DFT results

LaAl$_{3}$Ge$_{3}$ [P6$_{3}$/mmc] | r²SCAN | net magnetic moment: 0.00 μB/formula unit
Al8Zr2N9 [P3m1] | r²SCAN | net magnetic moment: 0.00 μB/formula unit
CrRhO3 [Pna21] | HSE | net magnetic moment: 3.0 μB/formula unit
Bi$_{2}$SCl$_{4}$ [P2$_{1}$/m] | r2SCAN+rVV10 | net magnetic moment: 0.00 μB/formula unit
Sc4Ru3In [P4/mmm] | r²SCAN | net magnetic moment: 0.00 μB/formula unit
Ce$_{2}$NiF$_{10}$·8H$_{2}$O [P2$_{1}$/c] | r2SCAN+U+rVV10 | net magnetic moment: 2.00 μB/formula unit
BaPt$_{2}$In$_{2}$ [I4/mmm] | r2SCAN+rVV10 | net magnetic moment: 0.00 μB/formula unit
FeCo$_{3}$ [P$\bar{6}$m2] | LDA | net magnetic moment: 7.36 μB/formula unit